Simulation summary

## CsAgNiCl6 (P312, No. 149)
r²SCAN+U+rVV10 results
VB1–VB2 splitting in the spin channel of the VBM: 0.00 eV

## In4SnBi (Pmmn, No. 59)
r2SCAN results
N_5s(EF) of In in states/(eV·In atom): 0.11
N_5p(EF) of In in states/(eV·In atom): 0.30
N_5s(EF) of Sn in states/(eV·Sn atom): 0.061
N_5p(EF) of Sn in states/(eV·Sn atom): 0.50
N_6s(EF) of Bi in states/(eV·Bi atom): 0.046
N_6p(EF) of Bi in states/(eV·Bi atom): 0.46

## In0.0625Al0.625Ga0.3125P/Al0.5625Ga0.4375P on GaAs0.125P0.875(001)
HSE06 + SOC results
CBO (Al0.5625Ga0.4375P relative to In0.0625Al0.625Ga0.3125P): 0.035 eV
VBO (In0.0625Al0.625Ga0.3125P relative to Al0.5625Ga0.4375P): -0.014 eV
calculated Eg(In0.0625Al0.625Ga0.3125P): 2.195 eV
calculated Eg(Al0.5625Ga0.4375P): 2.216 eV

## SrLaAgSe2S (Cmcm, No. 63), electron transport
r²SCAN + SOC results
thermoelectric power (TEP) at 300 K with doping of 1e+18 per cubic centimetre: -474 μV K⁻¹
thermoelectric power (TEP) at 300 K with doping of 1e+19 per cubic centimetre: -279 μV K⁻¹
thermoelectric power (TEP) at 300 K with doping of 1e+20 per cubic centimetre: -112 μV K⁻¹
thermoelectric power (TEP) at 300 K with doping of 1e+21 per cubic centimetre: -30 μV K⁻¹

## Ba2Ag5LaSe5S (Cm, No. 8)
PBEsol results
volume: 24.8 Å^3/atom

## SrLu2S2H4 (I4/mmm), +0.5% uniaxial strain along [100]
CHGNet 0.3.0 (machine-learned potential) results
remark: without LO-TO splitting
highest Γ-point phonon frequency: 1162 cm-1

## SrSbO3 (R-3, No. 148)
BEEF-vdW results
hole effective mass (harmonic mean over directions): 0.962 m₀
frequency of the highest optical mode at Γ in the computed cell: 572.3 cm-1

## Ti2WZn (P4/mmm, No. 123)
r2SCAN results
small-sphere absorption in water over the 400–700 nm range: 12 μm²/μm³
small-sphere absorption in water over the 700–1350 nm range: 5.5 μm²/μm³

## ZnTi3N2(10-10) (P6_3/mmc, No. 194)
r2SCAN results
energy of oxygen adsorption with the regularized-restored SCAN (r²SCAN) functional: -2.58 eV

## YWO4 (C2)
r²SCAN+U results
phonon contribution to the Helmholtz free energy (T = 50 K): 67 meV/atom
phonon contribution to the Helmholtz free energy (T = 100 K): 65 meV/atom
phonon contribution to the Helmholtz free energy (T = 200 K): 56 meV/atom
phonon contribution to the Helmholtz free energy (T = 298 K): 40 meV/atom
phonon contribution to the Helmholtz free energy (T = 600 K): -47 meV/atom
phonon contribution to the Helmholtz free energy (T = 1000 K): -217 meV/atom

## GaAl2BN4 (Pm, No. 6)
PBEsol results
vt (polycrystal): 5.492 km s⁻¹
elastic Debye temperature θD: 860.0 K

## Ba2ScZrO6 (C2/m, No. 12), on the lattice of Ba2YZrO6
PBEsol results
min. optical phonon freq. at Γ (imag. as negative): 70.56 cm-1

## Ca6AgGa (I4/mmm)
r2SCAN results
CIE 1976 lightness: 86
colour parameter a*: -1
colour coordinate b*: 19
chroma C*: 19

## KO3 (I4/mcm)
r2SCAN results
volumetric mass density: 2.21 g/cm³
energy above the convex hull of competing phases: 53 meV/atom
E_coh: 2.99 eV per atom

## Ba2CuAu3Bi4 (P-4m2, No. 115)
r²SCAN+rVV10 results
Fermi-level density of states: 0.34 per eV per atom

## spinel CdIn2O4 (Fd-3m)
AMSET without the carriers' screening of phonons (r²SCAN's bands fitted to HSE06's, with spin-orbit coupling) results
fraction of electron scattering due to polar phonons in the pure crystal at 900 K: 99 %
thermoelectric power factor (PF) anisotropy ratio, best/worst axis, with electron doping optimised for the best axis (AMSET, T = 900 K): 1.0
maximum n-type power factor along the best axis at 900 K (AMSET): 3.2 μW/(cm K²)
electron conductivity σn at 900 K (10¹⁹ electrons/cm³, AMSET): 39 S/cm
AMSET carrier mobility at an n-type doping level of 10¹⁹ cm⁻³ and T = 900 K: 25 cm²/(V s)

## GaAl2N3 (Imm2, No. 44), at 5 GPa
r2SCAN results
volume: 10.5 Å^3/atom

## Rb2BaOsO6 (R-3, No. 148)
r2SCAN results
volume: 17.6 Å^3/atom

## δ-tungsten carbide, at 600 K
r2SCAN results
third-order anharmonic force in classically sampled thermal configurations as a percent of the harmonic force: 12
100 × τ_4ph⁻¹/τ_total⁻¹ for heat-carrying modes: 15
percentage of κ_lat carried by phonon coherences: 0.00

## β-Al0.75Ga1.25O3/β-Al1.25In0.25Ga0.5O3 heterostructure on a (−201) β-Ga2O3 substrate
a dielectric-dependent hybrid + SOC results
CBO (β-Al1.25In0.25Ga0.5O3 relative to β-Al0.75Ga1.25O3): 0.205 eV
calculated Eg(β-Al0.75Ga1.25O3): 5.731 eV
calculated Eg(β-Al1.25In0.25Ga0.5O3): 5.958 eV

## Y5C (C2/m, No. 12)
r2SCAN results
remark: the magnetic order is undecided
maximum local magnetic moment: 0.15 Bohr magnetons
Js: 0.00 T
magnitude of the spin polarization at the Fermi level: 0.00 %
energy of the lowest non-ferromagnetic order relative to the ferromagnetic state: -3 meV per magnetic atom

## cubic Y2O3 (Ia-3), Hf on Y's site next to Zr on Y's site
HSE06 results
double donor level (2+/+) above Ev: 4.81 eV
double donor level (2+/+) below Ec: 0.84 eV
donor level (+/0) above Ev: 4.93 eV
donor level (+/0) below Ec: 0.73 eV
acceptor level (0/-) above Ev: 5.41 eV
acceptor level (0/-) below Ec: 0.25 eV

## KCa4(BO3)3 (Ama2, No. 40)
r2SCAN results
maximum TSM electromechanical coupling k²: 0.9 %
maximum clamped-film piezoelectric constant e31,f: 0.35 C/m²
highest piezoelectric harvester figure of merit: 0.68 GPa

## La4Rh3Pd (Pmm2)
r2SCAN results
average interband ε₂ between 800 and 2500 nm: 30

## aluminum arsenide, V_As×, 54-atom cell, As-rich
r2SCAN results
remark: doubtful
ΔEf: 4.51 eV

## CaLaO2(O2) (Cm, No. 8)
r2SCAN results
net magnetic moment μ: 0.17 Bohr magnetons per atom

## Ti3Rh2Zn3 (P-62m, No. 189)
r2SCAN results
principal EFG component Vzz at the Ti site: 3.90 ×10²¹ V/m²
Ti quadrupolar asymmetry parameter ηQ: 0.84
modulus of the titanium nuclear quadrupole coupling e²Qq/h: 23.3 MHz
highest NQR transition frequency for Ti: 4.61 MHz
principal EFG component Vzz at the Rh site: 5.00 ×10²¹ V/m²
Rh quadrupolar asymmetry parameter ηQ: 0.00

## potassium manganese chloride(100) (P4/mbm, No. 127), 6.9 Å film
PBEsol results
remark: not the ground state
net magnetic moment μ: 1.00 Bohr magnetons per atom

## Sc3MgO (Pm-3m), (110) surface, ending in half a plane of Sc over ScMgO
r2SCAN results
direction-averaged surface stress (tensile positive): 0.6 N/m

## YPtGa2 (Cmcm, No. 63)
r2SCAN results
reflectivity (450 nm): 47 %
reflectivity (550 nm): 53 %
reflectivity (633 nm): 54 %
reflectivity (650 nm): 54 %

## HfZr2Cu4Si4 (Immm)
r2SCAN results
small-sphere absorption in water over the 400–700 nm range: 10 μm²/μm³
small-sphere absorption in water over the 700–1350 nm range: 5.4 μm²/μm³

## Fe3GaRh2O9 (P63/mcm), (0001) surface
r²SCAN+U results
surface ionization energy: 5.93 eV